DFT results

MnNiCu₂ (I4/mmm) by r2SCAN -> energy of formation -0.08 eV/atom
Ra2TeS (R-3m) by r²SCAN+rVV10 -> energy of formation -2.11 eV/atom
K₂Sc₂P₂O (I4/mmm) by r2SCAN -> energy of formation -1.71 eV/atom
La₅In₃ (I4/mcm) by r2SCAN -> energy of formation -0.55 eV/atom
Ba₆As₂PCl₃ (C2/m) by r²SCAN+rVV10 -> energy of formation -2.02 eV/atom
C₅H₄N₂O₃Se₂ (P1̄) by r²SCAN+D3(BJ)-ATM -> energy of formation -0.36 eV/atom
Sc₄C₂SbTe (P6̄m2) by r2SCAN -> energy of formation -0.94 eV/atom
TlCoVS₃ (P2₁/m) by r2SCAN -> energy of formation -0.78 eV/atom
ordered SnS₀.₅Se₁.₅ (Cm), 46% unlike-species pairs, Cm ordering by r²SCAN+D3(BJ)-ATM -> energy of formation -0.36 eV/atom
La₃Pd₂Ge₂ (Immm) by HSE06 -> energy of formation -0.98 eV/atom
tetragonal KHF₂ by RPBE -> energy of formation -2.19 eV/atom; vs experiment: formation enthalpy -920.1 kJ/mol (tetragonal, 298 K)
Sr₂Zn₂As₃ (C2/m) by LDA (remark: doubtful: it includes the strain energy of another functional's geometry) -> energy of formation -0.82 eV/atom
Mn₅Ni₈Sn₃ (R3̄m) by r2SCAN -> energy of formation -0.24 eV/atom
ordered Zr₃In₀.₅Ga₀.₅ (P4/mmm) by r2SCAN -> energy of formation -0.32 eV/atom
Sr2AlNbO6 (I4/m) by RPA@r²SCAN (remark: doubtful: it includes the strain energy of another functional's geometry) -> energy of formation -3.30 eV/atom
ScNiLiAl (F4̄3m) by BLYP -> energy of formation -0.51 eV/atom
CsKMnF₂Cl₄ (I4̄m2) by WC -> energy of formation -1.87 eV/atom
Cu2FeO4 (Imma) by r²SCAN+U -> energy of formation -1.02 eV/atom
K₂BaSnTe₄ (P2₁2₁2), ISPIN = 1 by HSE06 -> energy of formation -1.10 eV/atom
CaCo₂SiSn (I4mm) by PBEsol -> energy of formation -0.45 eV/atom
ZnTcO₃F₃ (Pmn2₁) by r2SCAN -> energy of formation -1.94 eV/atom
Li₈Ag (I4/mmm) by PET-OMat-S (machine-learned potential) -> energy of formation -0.07 eV/atom
Pt₀.₆₁₉Ti₀.₃₈₁Se₂ (P3̄m1), random substitutional alloy by r²SCAN+rVV10 -> energy of formation -0.73 eV/atom
C₁₃H₁₁CuN₃O₅S (P1) by r²SCAN+rVV10 -> energy of formation -0.15 eV/atom
CuSe₃Br (Pmna) by PBE+D3 -> energy of formation -0.10 eV/atom
LiLa₂Se₃ (P3̄m1) by r²SCAN+rVV10 -> energy of formation -2.05 eV/atom
ordered Rb₂Sn₀.₅Ge₁.₅SbBi (Cm) by optB88-vdW (remark: doubtful: it includes the strain energy of another functional's geometry) -> energy of formation -0.33 eV/atom
Tl₅NpS₅ (P1̄) by r²SCAN+rVV10 -> energy of formation -0.73 eV/atom
CaSc₂O₄ (Fd3̄m) by HSE06 (remark: doubtful: it includes the strain energy of another functional's geometry) -> energy of formation -3.55 eV/atom
Li₃AuCl₄ (R3m) by PET-MAD-S 1.6+D3(BJ) (machine-learned potential) -> energy of formation -1.58 eV/atom
La₅Fe₂Te₂ (Cmce) by r²SCAN+rVV10 -> energy of formation -0.67 eV/atom
Rh₃Al₅ (Fmm2) by rVV10 (remark: doubtful: it includes the strain energy of another functional's geometry) -> energy of formation -0.64 eV/atom